Ir1 Lu6 O12 (R-3) by DFT (r2SCAN) -> distance to the next valence band of its spin 0.00 eV
Co1 Ga1 Mn2 (Imm2), at a temperature of 600 K by DFT (r2SCAN) -> median free path (heat carriers) 7.4 nm, median speed (heat carriers) 2.7 km/s, median lifetime (heat carriers) 2.6 ps
La1 Mg1 Ni2 (P6_3/mmc) by DFT (r2SCAN) -> interband ε2 (0.5 eV) 82, interband ε2 (0.75 eV) 40, interband ε2 (1 eV) 22, interband ε2 (1.25 eV) 21, interband ε2 (1.5 eV) 21, interband ε2 (2 eV) 21
As4 Cd1 Ge2 Mg1 (I-4) by r2SCAN+rVV10 and r2SCAN -> elastic constant (C11) 93.8 GPa, elastic constant (C12) 48.0 GPa, elastic constant (C13) 50.9 GPa, elastic constant (C33) 79.2 GPa, elastic constant (C44) 41.5 GPa, elastic constant (C66) 37.3 GPa
Fe1 Hf3 Ni2 (Cmmm) by DFT (r2SCAN) -> states at Fermi level with spin-orbit coupling 0.78 per eV per atom, cohesive energy with spin-orbit coupling 5.62 eV/atom
Mg30 Ni1 O32 Sr1 (P4/mmm) by r2SCAN+U -> mean Bader basin volume (Sr) 13.1 Å³, mean Bader basin volume (Mg) 4.5 Å³, mean Bader basin volume (Ni) 8.6 Å³, mean Bader basin volume (O) 14.2 Å³
Ca2 Sb2 Zn1 (C2/m), +1% biaxial strain parallel to (010) by DFT (r2SCAN) -> lattice constant a 12.40 Å, lattice constant b 4.356 Å, lattice constant c 11.93 Å, density 4.647 g/cm³, mean distance to the nearest neighbour 2.879 Å, shortest distance from Zn to its first shell of neighbours 2.681 Å
Ba1 Ga1 Ni1 (P2_1/c) by DFT (r2SCAN) -> resistivity times mean free path along worst axis 42.0 ×10⁻¹⁶ Ω m²
ErScO2Te (P21/m) by DFT (r2SCAN) -> field gradient Vzz (Sc) 3.80 ×10²¹ V/m², field gradient's asymmetry (Sc) 0.76, quadrupole coupling size (Sc) 20.2 MHz, highest NQR line (Sc) 4.07 MHz, field gradient Vzz (Te) -4.79 ×10²¹ V/m², field gradient's asymmetry (Te) 0.47
MgFeRhIr (F-43m) by DFT (r2SCAN) -> electrons per atom (filled shells, Fe 3d) 6.4, band centre from the Fermi level (filled shells, Fe 3d) -3.54 eV, electrons per atom (filled shells, Rh 4d) 8.6, band centre from the Fermi level (filled shells, Rh 4d) -2.36 eV, electrons per atom (filled shells, Ir 5d) 8.4, band centre from the Fermi level (filled shells, Ir 5d) -2.48 eV
As2 Mg1 O8 Zn2 (P2_1/c), N_O center, on the 4e position, fractional coordinates 0.21, 0.57, 0.14 by DD-RSH-CAM -> transition level above valence band (0/-1) 4.72 eV, transition level below conduction band (0/-1) 2.67 eV
Cu1 Ga1 Ir1 Mn1 (F-43m) by DFT (r2SCAN) -> plasma frequency 4.47 eV, rms Fermi velocity 5.86 ×10⁵ m/s, resistivity times mean free path 14.8 ×10⁻¹⁶ Ω m²
Ir1 Ni2 Y6 (Immm) by DFT (r2SCAN) -> interband ε2 (3 eV) 12, interband ε2 (5 eV) 6.0
Cr1 S2 Sb1 (R-3m) by r2SCAN+SOC -> magnetic anisotropy constant -0.27 MJ/m³, magnetic anisotropy energy -0.14 meV per magnetic atom
(101)-oriented Gd2 Ni1 O4 surface (I4/mmm), O-terminated, with Gd beneath, from the bulk band edges by hybrid DFT (HSE06) -> surface ionization energy 4.46 eV
Ni1 Pt2 (P2_1/c) by DFT (r2SCAN) -> magnetisation 0.45 T, spin polarisation at Fermi level -46 %
Cr1 Pt3 V1 (C2/c) by DFT (r2SCAN) -> electrons per atom (filled shells, V 3d) 3.8, band centre from the Fermi level (filled shells, V 3d) -1.92 eV, electrons per atom (filled shells, Cr 3d) 5.0, band centre from the Fermi level (filled shells, Cr 3d) -2.02 eV, electrons per atom (filled shells, Pt 5d) 8.9, band centre from the Fermi level (filled shells, Pt 5d) -3.86 eV
Mg4 Rh1 Sn2 (Cmmm) by DFT (r2SCAN) -> absorption of a small sphere in water (400 to 700 nm) 15 μm²/μm³, absorption of a small sphere in water (700 to 1350 nm) 5.5 μm²/μm³
(100)-oriented B3 Be1 Ir4 surface (I4/mcm) by DFT (PBEsol) -> work function 4.93 eV
As1 Mg1 P1 Si1 (Cc), neutral V_P center, P-rich growth conditions by DFT (r2SCAN) -> formation energy 3.26 eV
Dy3 Ga1 Ni1 S7 (P6_3), at a temperature of 600 K by DFT (r2SCAN) -> lattice thermal conductivity within one 100 nm grain (a) 0.69 W/(m K), lattice thermal conductivity within one 100 nm grain (b) 0.69 W/(m K), lattice thermal conductivity within one 100 nm grain (c) 1.1 W/(m K)
Bi1 Sb1 Sc2 (P6_3/mmc) by r2SCAN+rVV10 -> absorption of a small sphere in water (400 to 700 nm) 12 μm²/μm³, absorption of a small sphere in water (700 to 1350 nm) 4.4 μm²/μm³
Cu1 F6 K1 Na1 (P312) by DFT (r2SCAN) -> field gradient Vzz (K) -1.24 ×10²¹ V/m², field gradient's asymmetry (K) 0.10, quadrupole coupling size (K) 1.81 MHz, highest NQR line (K) 0.906 MHz, field gradient Vzz (Na) 1.09 ×10²¹ V/m², field gradient's asymmetry (Na) 0.04
KBiVCl6 (P-31c) by hybrid DFT (HSE06) -> calculated band gap 3.15 eV